{"compound": "CaRuBeH6", "space_group": "P3m1, no. 156", "method": "r2SCAN meta-GGA", "formation energy [eV per atom]": -0.39}
{"compound": "YPdBi", "space_group": "P4/nmm", "method": "r2SCAN+rVV10", "formation energy [eV per atom]": -0.92}
{"compound": "RbGaSnTe4", "space_group": "Ama2, no. 40", "method": "r2SCAN+rVV10", "formation energy [eV per atom]": -0.56}
{"compound": "Li3VS4", "space_group": "P-43m, no. 215", "method": "r2SCAN+rVV10", "formation energy [eV per atom]": -1.23}
{"compound": "MnCoNi2B4", "space_group": "Pmm2, no. 25", "method": "r2SCAN meta-GGA", "formation energy [eV per atom]": -0.29}
{"compound": "Li4CuCl5", "space_group": "P2/m, no. 10", "method": "DFT (PBEsol)", "formation energy [eV per atom]": -1.58}
{"compound": "FeCoB2", "space_group": "Pmc21, no. 26", "method": "DFT (PBE)", "formation energy [eV per atom]": -0.36}
{"compound": "Na3BrCl2", "space_group": "P-3m1", "method": "HSE06 hybrid DFT", "formation energy [eV per atom]": -1.86}
{"compound": "OsIrBe2Si", "space_group": "P4/nmm, no. 129", "method": "r2SCAN meta-GGA", "formation energy [eV per atom]": -0.34}
{"compound": "Fe5Nb2O12", "space_group": "R3, no. 146", "method": "r2SCAN+rVV10", "formation energy [eV per atom]": -2.09}
{"compound": "CrOF2", "space_group": "I41/amd, no. 141", "method": "r2SCAN+U", "formation energy [eV per atom]": -2.42}
{"compound": "LaSb2Te", "space_group": "Cmcm", "method": "r2SCAN+rVV10", "formation energy [eV per atom]": -0.92}
{"compound": "CsRb2AlF6", "space_group": "P4/nmm", "method": "r2SCAN meta-GGA", "formation energy [eV per atom]": -3.42}
{"compound": "Ca4As2Se", "space_group": "P-6m2", "method": "rVV10", "remark": "doubtful: it includes the strain energy of another functional's geometry", "formation energy [eV per atom]": -1.09}
{"compound": "Cu2PdCl4", "space_group": "P1, no. 1", "system": "spin polarization neglected", "method": "HSEsol", "formation energy [eV per atom]": -0.63}
{"compound": "KAs2F7", "space_group": "Fmm2", "method": "r2SCAN+rVV10", "formation energy [eV per atom]": -2.46}
{"compound": "tetragonal spinel CuCr2O4", "experiment": "formation enthalpy = -1293.3 kJ/mol (tetragonal, 298 K)", "method": "r2SCAN+U", "formation energy [eV per atom]": -1.92}
{"compound": "tetragonal MnCuAs", "method": "r2SCAN meta-GGA", "formation energy [eV per atom]": -0.24}
{"compound": "NaScZr2N4", "space_group": "R-3m, no. 166", "method": "r2SCAN meta-GGA", "formation energy [eV per atom]": -1.74}
{"compound": "KTl2Ag3S3", "space_group": "P21/m", "method": "r2SCAN+rVV10", "formation energy [eV per atom]": -0.42}
{"compound": "InSn2I4Cl", "space_group": "I4/mcm, no. 140", "method": "r2SCAN meta-GGA", "formation energy [eV per atom]": -0.63}
{"compound": "CoCrI4", "space_group": "Pc", "method": "r2SCAN+U+rVV10", "formation energy [eV per atom]": -0.41}
{"compound": "RhIr", "space_group": "R-3m", "method": "r2SCAN meta-GGA", "formation energy [eV per atom]": -0.03}
{"compound": "AgBiSnS3", "space_group": "Pmc21, no. 26", "method": "r2SCAN meta-GGA", "formation energy [eV per atom]": -0.33}
{"compound": "KLi2MnF6", "space_group": "P2/m", "method": "r2SCAN+U", "formation energy [eV per atom]": -2.95}
{"compound": "Y2MgAu2", "space_group": "P4/mbm, no. 127", "method": "DFT (PBE)", "formation energy [eV per atom]": -0.77}
{"compound": "LaMgAs", "space_group": "P4/nmm, no. 129", "method": "r2SCAN meta-GGA", "formation energy [eV per atom]": -0.95}
{"compound": "Hf2InB2", "space_group": "P-6m2, no. 187", "method": "r2SCAN meta-GGA", "formation energy [eV per atom]": -0.78}
{"compound": "CaGaBr3", "space_group": "R-3, no. 148", "method": "vdW-DF3-opt2", "formation energy [eV per atom]": -1.47}
{"compound": "CoReO4Br", "space_group": "R3m, no. 160", "method": "r2SCAN meta-GGA", "formation energy [eV per atom]": -1.41}
{"compound": "Mg2SbI", "space_group": "R-3m, no. 166", "method": "r2SCAN+rVV10", "formation energy [eV per atom]": -0.66}
{"compound": "Mn4B3C", "space_group": "Pm, no. 6", "method": "DFT (PBE)", "formation energy [eV per atom]": -0.27}